First-principles data

[DFT (PBEsol)] PtCuAl4 in R-3m: conventional cell volume (hexagonal axes) = 295.4 Å³, number of atoms in the cell = 18
[rVV10] CSe2 in Pbcn: conventional cell volume = 342.7 Å³, number of atoms in the cell = 12